Simulation summary

formula	space group	case	lab value	functional	remark	result
TaV2N	C2/m	-	-	r²SCAN	-	theoretical fundamental gap including spin–orbit effects 0.00 eV
C10H12F6FeN4O6S2	P-1, No. 2	-	-	r2SCAN+rVV10	-	mean net atomic charge of F from Bader analysis -0.67 e
AgCdInS3	Cm, No. 8	-	-	HSE06	-	theoretical minimum direct band gap 1.26 eV
Ge2As2Se	Cmc21	temperature: 600, bands: hse06, carriers: electrons, doping: 19	-	perturbation theory (r2SCAN)	-	ion-clamped dielectric constant passed to AMSET 12.1
Mg2PtAl6	P-3m1, No. 164	-	-	r²SCAN	-	hyperbolic bandwidth 0.00 eV; average interband ε₂ between 800 and 2500 nm 52
Pd2Au5Zn5	C2/m, No. 12	-	-	r²SCAN	-	absorptive part of the interband relative permittivity at 0.5 eV 125; absorptive part of the interband relative permittivity at 0.75 eV 56; absorptive part of the interband relative permittivity at 1 eV 29; absorptive part of the interband relative permittivity at 1.25 eV 21; absorptive part of the interband relative permittivity at 1.5 eV 14; absorptive part of the interband relative permittivity at 2 eV 6.4
RbCd2InCl6	C2/c, No. 15	-	-	r2SCAN+rVV10	-	rubidium electric field gradient (Vzz) 2.01 ×10²¹ V/m²; η of the EFG at Rb 0.50; Rb quadrupolar coupling constant CQ (absolute value) 6.50 MHz; maximum rubidium nuclear quadrupole resonance (NQR) frequency 3.38 MHz; cadmium electric field gradient (Vzz) -8.62 ×10²¹ V/m²; η of the EFG at Cd 0.64
BaRhBiSb	P4/nmm, No. 129	-	-	r2SCAN+rVV10	-	atomic volume 29.7 A^3/atom
Ca2HfO4	Pbam, No. 55	(010)-oriented surface, outermost layer O, subsurface Ca	-	r²SCAN	-	specific surface energy 1.33 J/m^2
Y6WO12	R-3, No. 148	F_{O}, 18f site at (0.03, 0.22, 0.4), most favorable growth conditions for the defect	-	r2SCAN with HSE06 band edges	-	defect formation energy E^f for a mid-gap Fermi level -0.73 eV
ordered Bi2Te1.5S1.5	Pmn21, No. 31	applied [010]–[100] shear of +1.5%	-	rVV10	-	lowest optical phonon frequency at Γ (imaginary shown as negative) 11.11 cm^-1
chalcopyrite-type ZnSnSb2	-	electrons	-	r2SCAN with spin–orbit coupling	The undoped crystal's own electrons and holes change the coefficient by 10 μV/K or more up to 10¹⁹ per cm³ at 600 K and up to 10¹⁹ at 900 K, and the second set's often at heavier doping and lower temperature too. Those values hang on the gap, and on giving electrons and holes the same relaxation time. r2SCAN usually makes a gap too narrow	peak thermoelectric power factor per relaxation time at 300 K 11 ×10¹⁰ W/(m K² s); peak thermoelectric power factor per relaxation time at 600 K 39 ×10¹⁰ W/(m K² s); peak thermoelectric power factor per relaxation time at 900 K 72 ×10¹⁰ W/(m K² s)
NiCo2F6	P42/mnm, No. 136	at a temperature of 600 K	-	r2SCAN+U	-	phonon thermal conductivity along the a axis 4.2 W/mK; lattice thermal conductivity along the b axis 4.2 W/mK; lattice thermal conductivity along the c axis 6.9 W/mK
CaMgP2O7	P-1, No. 2	-	-	r²SCAN	-	hole eff. mass (15° from [1−11]) 4.6 m0; hole eff. mass (18° from [011]) 17 m0; hole eff. mass (14° from [11−1]) 31 m0
amorphous Y1O1.29N0.14 on monolayer WS2	-	-	-	dielectric-dependent PBE0	a learned potential made the glass; this method failed its lab check	theoretical gate dielectric bandgap 4.305 eV
PbCu2O3	Cmmm, No. 65	same cell size and shape as BaCu2O3	-	PBEsol	doubtful: a control may not isolate what it is meant to, or may not be quite as described	lowest optical phonon frequency at Γ (imaginary shown as negative) -187.6 cm^-1
Nb4SnGeB2	P-6m2, No. 187	-	-	r²SCAN	-	CIE L* 73; CIE 1976 a* coordinate 0.00; yellowness (b*) -4; C*ab 4
monoclinic HfO2	P21/c, No. 14	Sc_{Hf}–Ti_{Hf} pair	-	HSE06	-	pair binding energy (EF = Ev + Eg/2, positive = bound) 0.11 eV; pair binding energy (n-type limit, EF = Ec, positive = bound) -0.34 eV; pair binding energy (neutral defects, positive = bound) 0.08 eV
Cd2ZnSe2S	Cmc21, No. 36	Li_{Cd}, under the most favorable growth conditions for the defect	-	r2SCAN+rVV10 with HSE06 band edges	further charges may be stable	defect formation energy E^f for a mid-gap Fermi level 0.18 eV
RbAuF6	R-3, No. 148	-	-	HSE06	-	theoretical smallest valence-to-conduction band gap at the same k-point 4.563 eV
beta1-K2ThF6	-	-	-	r²SCAN	signs depend on the cell's orientation	ionic contribution to the Pockels coefficient r11 0.66 pm/V
AgGa4Al7	P-3m1	-	-	r²SCAN	-	n(Al 3p) per atom summed over filled states 2.0; EF-referenced center of mass of the occupied Al 3p partial DOS -4.60 eV
Rb6TeI2Br2	C2/m, No. 12	-	-	r2SCAN+rVV10	-	formation energy from the elements -1.60 eV/atom
Ta3Ru3GeSi2	P-62m, No. 189	-	-	HSE06	-	average DOS within approximately ±0.4 eV of the Fermi level 0.385 states/eV per atom
CuCoIrO6	P-1, No. 2	-	-	r2SCAN+U	-	n(O 2p) per atom summed over filled states 4.8; EF-referenced center of mass of the occupied O 2p partial DOS -3.76 eV
K3SmAs2S8	C2/c, No. 15	-	-	r2SCAN+rVV10	-	electron effective mass at 8° from [101] 0.82 m0; electron effective mass at 3° from [10−1] 1.0 m0; me*[010] 1.4 m0
CrNbO4	C2/m	-	-	r2SCAN+U	-	stiffness matrix element C46 -4.7 GPa
BaCaGe	Pnma, No. 62	-	-	r²SCAN	-	Ba RMS displacement per axis at 298 K 0.128 angstrom; Ca RMS displacement per axis at 298 K 0.115 angstrom; Ge RMS displacement per axis at 298 K 0.111 angstrom
K3HgNi2F9	P-3m1, No. 164	-	-	r2SCAN+U	-	n(F 2p) per atom summed over filled states 5.8; occupied F 2p band center relative to the valence band maximum -2.67 eV
LiAlGe	F-43m, No. 216	holes	-	HSE06 with spin–orbit coupling	-	peak thermoelectric power factor per relaxation time at 300 K 11 ×10¹⁰ W/(m K² s); peak thermoelectric power factor per relaxation time at 600 K 35 ×10¹⁰ W/(m K² s); peak thermoelectric power factor per relaxation time at 900 K 65 ×10¹⁰ W/(m K² s)
MoIr	P4/mmm, No. 123	-	MoIr (Pmma): band gap = 0 eV (a metal, no gap)	r2SCAN-L	-	theoretical energy gap 0.00 eV
BaMgAu2Al2	P-3m1, No. 164	-	-	HSE06	-	average DOS within approximately ±0.2 eV of the Fermi level 0.342 states/eV per atom